DFT results

In5 N1 P4 (R3m)
functional: rev-vdW-DF2
mean atomic volume: 24 Å^3/atom

K3Cu3SeS2 (Cmcm)
functional: r2SCAN+rVV10 with independent particles and HSE06's gap
spread of the absorption onset energy E_onset between polarisations: 2.35 eV
high-frequency dielectric constant ε∞ in the independent-particle approximation: 5.34
photovoltaic efficiency limit for an absorber thickness of 500 nm: 29.3 %
α at λ = 589 nm: 4.97 per μm

Cu3TaTe3Se (R3m)
functional: r2SCAN+SOC
remark: The undoped crystal's own electrons and holes change the coefficient by 10 μV/K or more up to 10¹⁸ per cm³ at 900 K, and the second set's often at heavier doping and lower temperature too. Those values hang on the gap, and on giving electrons and holes the same relaxation time. r2SCAN usually makes a gap too narrow. HSE06 gives these bands a gap of 1.60 eV
intrinsic conductivity normalised by the relaxation time τ at 600 K: 8.1e-05 ×10¹⁸ per Ω m s
intrinsic conductivity normalised by the relaxation time τ at 900 K: 0.0062 ×10¹⁸ per Ω m s

Br1 I2 Rb3 (P-3m1)
functional: r2SCAN+rVV10
Br NQCC (absolute value): 12.9 MHz
highest Br NQR frequency: 6.46 MHz

Ga1 La1 Ni1 Zn1 (R3m)
functional: GGA-PBEsol
remark: without LO-TO splitting
highest phonon wavenumber at q = 0 (without LO–TO splitting): 226 cm^-1

As4 Ga2 Si1 Zn1 (I-42m), O at the As position, under the most favorable growth conditions for the defect
functional: r2SCAN with HSE06 band edges
remark: further charges may be stable
formation energy with the Fermi level at midgap: 3.06 eV

rutile TiO2, (1 1 0) face, t_film = 9.8 Å
functional: GGA-PBEsol
E_surf: 0.9 J/m²
lab value: TiO2 (rutile, P42/mnm): mean surface energy 2.2 J/m² (surface enthalpy)

Ge4 Rh6 Sm1 (P-6m2)
functional: r²SCAN
average Bader charge of Sm: 1.67 e
average Bader charge of Rh: -0.46 e
average Bader charge of Ge: 0.27 e

D022 TiAl3, Bi at the Al position (site 2 of 2), site fraction 1/27
functional: vdW-DF3-opt1
remark: doubtful: it includes the strain energy of another functional's geometry
ΔE_sub: 1.3 eV

As2 Cu1 Ga3 Se2 (P-4m2)
functional: r2SCAN+SOC
remark: The undoped crystal's own electrons and holes change the coefficient by 10 μV/K or more up to 10¹⁹ per cm³ at 600 K and up to 10²⁰ at 900 K, and the second set's often at heavier doping and lower temperature too. Those values, of which some even have their sign reversed, hang on the gap, and on giving electrons and holes the same relaxation time. r2SCAN usually makes a gap too narrow. HSE06 gives these bands a gap of 0.91 eV
S_undoped(300 K) with DOS scattering: -406 uV/K
S_undoped(600 K) with DOS scattering: -180 uV/K
S_undoped(900 K) with DOS scattering: -113 uV/K

Ga1 Hf3 N2 (Immm)
functional: r²SCAN
lowest zone-center optical phonon frequency (negative if imaginary): -46.89 cm^-1

Sr2LaZn (P4mm)
functional: r²SCAN
formation energy per atom: -0.1 eV/atom

C12H7Cl3 (Cc)
functional: HSE06
computed Eg: 4.0 eV

H1 Na1 (Fm-3m)
functional: r²SCAN
average vibrational frequency of the sodium atoms: 159 cm^-1
average vibrational frequency of the hydrogen atoms: 734 cm^-1

ZnBeS2 (Pmc21)
functional: r²SCAN
magnetization M: 0.0 μB per atom

Cr1 F8 Sc2 (C2/m), (1 1 0) face, t_film = 10.2 Å
functional: HSE06
surface ionisation energy: 7.3 eV

Be1 O3 Sr2 (Cmce)
functional: r2SCAN shifted to the HSE06 gap
index of refraction for a-polarized light (589 nm): 1.81
refractive index for 589 nm light polarised parallel to the b-axis: 1.85
n (E ∥ c, λ = 589 nm): 1.84

Mg1 P1 Pd1 (P-62m)
functional: r²SCAN
450 nm reflectance: 38 %
550 nm reflectance: 29 %
633 nm reflectance: 21 %
650 nm reflectance: 21 %

ordered In0.5Al0.5P0.75As0.25 (R3m)
functional: TM
computed Eg: 0.8 eV

In4 Te3 (Pnnm), neutral Te vacancy, Wyckoff site 4g, x = 0.36, y = 0.78, z = 0, tellurium-rich environment
functional: r2SCAN+rVV10
formation enthalpy: 2.0 eV

PbZr0.25Sn0.75O3/CaSnO3 on NdScO3(001)
functional: a dielectric-dependent hybrid+SOC
VBO (PbZr0.25Sn0.75O3 − CaSnO3): 1.217 eV
computed bandgap of PbZr0.25Sn0.75O3: 3.371 eV
computed bandgap of CaSnO3: 4.693 eV

Al2 Au4 Sr1 (I4/mmm)
functional: r²SCAN
absorption cross section per unit volume of a small sphere in water from 400 to 700 nm: 17 μm²/μm³
absorption cross section per unit volume of a small sphere in water from 700 to 1350 nm: 4.4 μm²/μm³

alpha-PbO2 (Pbcn), [100] axis strained uniaxially by -0.5%
functional: r²SCAN
lowest zone-center optical phonon frequency (negative if imaginary): 82.70 cm^-1

Co3 Ga2 Mn1 (P-3m1), (0001) face, terminated by a half-occupied layer of Ga, with Co and Ga beneath
functional: r²SCAN
E_surf: 2.0 J/m²

Cm2SeS (R-3m)
functional: r²SCAN
mean atomic volume: 24 Å^3/atom

Na4MgNi4O10 (P1)
functional: r2SCAN+U
300 K effective density of valence-band states NV: 5.8e+20 per cm³
energy separation to the next valence band of the same spin: 0.12 eV
energy offset to the valence-band maximum of the other spin channel: 0.84 eV

ZrSiTe (P4/nmm)
functional: HSE06+SOC
intrinsic a-axis conductivity normalised by the relaxation time τ at 300 K: 350 ×10¹⁸ per Ω m s
intrinsic a-axis conductivity normalised by the relaxation time τ at 600 K: 340 ×10¹⁸ per Ω m s
intrinsic a-axis conductivity normalised by the relaxation time τ at 900 K: 340 ×10¹⁸ per Ω m s
intrinsic c-axis conductivity normalised by the relaxation time τ at 300 K: 36 ×10¹⁸ per Ω m s
intrinsic c-axis conductivity normalised by the relaxation time τ at 600 K: 36 ×10¹⁸ per Ω m s
intrinsic c-axis conductivity normalised by the relaxation time τ at 900 K: 37 ×10¹⁸ per Ω m s

C14H14Cl2CuN2O2 (P-1)
functional: r2SCAN+rVV10
rigidity modulus: 5.9 GPa
elastic modulus (E): 15.4 GPa
Poisson coefficient: 0.31
volumetric mass density: 1.75 g/cm3
bulk modulus: 12.5 GPa
universal anisotropy factor AU: 3.6

Cs4Cu2BiAs (Amm2)
functional: r2SCAN+rVV10
b-axis hole effective mass: 1.4 m₀
hole effective mass along [100]: 2.3 m₀
effective mass of holes in the c direction: 3.7 m₀

Cu2 La3 Sn4 (C2/m), (100) plane strained biaxially by -1%
functional: HSE06
computed Eg: 0.0 eV

Mn1 S2 (P-3m1), T/K = 600
functional: r2SCAN+rVV10
phonon thermal conductivity along the a axis: 25 W/m·K
κ_lat (b axis): 25 W/m·K
κ_lat (c axis): 1.5 W/m·K

K3LiPu2O9 (P-3m1)
functional: r2SCAN+U
number of 2p electrons per oxygen atom in filled states: 4.6
VBM-referenced center of mass of the occupied O 2p partial DOS: -2.08 eV